crystal, symmetry, case, functional, remark, result
orthorhombic Pr₄O₄(PO₄)Cl, "Pmn2₁, No. 31", -, DFT-r2SCAN, signs depend on the cell's orientation, linear EO (Pockels) coefficient r42 1.62 pm/V; linear EO (Pockels) coefficient r13 -1.04 pm/V; linear EO (Pockels) coefficient r33 0.97 pm/V; linear EO (Pockels) coefficient r51 -0.81 pm/V; linear EO (Pockels) coefficient r23 0.63 pm/V
tetragonal VWSn intermetallic, "I4/mmm, No. 139", "(101) slab, 6.2 Å thick film", DFT-r2SCAN, -, theoretical electronic band gap 0.00 eV
α-trimagnesium diarsenide, -, -, DFT-r2SCAN, -, ω_max 337 cm⁻¹; centroid of the phonon DOS 197 cm⁻¹; Debye temperature from the first moment of the phonon density of states 378 K; widest phononic band gap 0 cm⁻¹; vibrational zero-point energy 36.6 meV per atom; cV(298 K) 0.514 J/(g K)
tetragonal zirconium tantalum copper germanide ZrTaCu₂Ge₄, "P4mm, No. 99", -, DFT-r2SCAN, -, zirconium 4d occupation number per atom 3.3; Zr 4d-band center vs. EF (occupied states) -2.51 eV; tantalum 5d occupation number per atom 4.2; Ta 5d-band center vs. EF (occupied states) -2.88 eV; copper 3d occupation number per atom 9.7; Cu 3d-band center vs. EF (occupied states) -3.64 eV
SrAuAs, P-6m2, -, AM05, -, mean density of states in a window of roughly ±0.2 eV centred on EF 0.248 states/eV per atom; mean magnitude of the group velocity on the Fermi surface 3.857 10⁵ m/s
rhombohedral ordered Mg₀.₅Cd₀.₅Se, "R3m, No. 160", -, DFT-r2SCAN, -, "wavenumber of the lowest-lying optical phonon at the Brillouin zone centre (negative if imaginary) 45.04 cm⁻¹; average lattice thermal conductivity at 300 K 8.190 W/(m·K); 300 K lattice thermal conductivity (LTC) transverse to the c axis 8.883 W/(m·K); phonon thermal conductivity along the c-axis at 300 K 6.806 W/(m·K); κl,avg (300 K, no isotope scattering) 8.506 W/(m·K)"
trigonal sodium copper nickel fluoride NaCuNiF₆, "P3̄1c, No. 163", -, r2SCAN+U, -, average partial charge on sodium by Bader partitioning 0.92 e; average partial charge on copper by Bader partitioning 1.75 e; average partial charge on nickel by Bader partitioning 1.50 e; average partial charge on fluorine by Bader partitioning -0.70 e
trigonal CsPtTeO₆, "P312, No. 149", -, DFT-r2SCAN, -, bulk modulus 56 GPa
U2RuGa8, P4/mmm, "+2.4% uniaxial strain along [001], other dimensions held", PBEsol+SOC, not the ground state; doubtful, mean density of states in a window of roughly ±0.4 eV centred on EF 1.175 states/eV per atom; largest on-site spin moment 1.196 μ_B; magnitude of the largest atomic orbital magnetic moment 1.410 μ_B
In2NbCl6, P21/c, -, r2SCAN+rVV10, -, principal EFG component Vzz at the In site 2.33 ×10²¹ V/m²; quadrupole asymmetry parameter for indium 0.49; magnitude of CQ(In) 43.5 MHz; highest In NQR frequency 7.11 MHz; principal EFG component Vzz at the Nb site 9.89 ×10²¹ V/m²; quadrupole asymmetry parameter for niobium 0.12
Ni2RhP, I-42m, -, DFT-r2SCAN, -, magnetization M 0.00 Bohr magnetons per atom
orthorhombic Sc₅Mg₃ intermetallic, "Cmmm, No. 65", -, DFT-r2SCAN, -, maximum ρλ over the transport axes 23.8 ×10⁻¹⁶ Ω m²